DFT results

Compound	Space group	Theory	Remark	Average high-frequency dielectric constant	Mean long-wavelength refractive index
PbMgSSe	P-6m2, No. 187	LDA	doubtful	10.85	3.294